Calculated properties

Ag2MgFe2S5 (Cm) / DFT (r2SCAN) / unit-cell volume: 852.4 Å³ / number of atoms in the cell: 40 / volume per atom: 21.31 Å³
KNaF2 (R-3m) / DFT-PBEsol / unit-cell volume (hexagonal axes): 184.6 Å³ / number of atoms in the cell: 12